Computed values

Au₃Cu₃Nb₂Se₈ [R3m, #160], temperature: 300 by Boltzmann equation in PET-MAD, on a structure that the potential relaxed and DFT didn't → mean relative phonon linewidth at 300 K (BTE, machine-learning potential) 8.13 %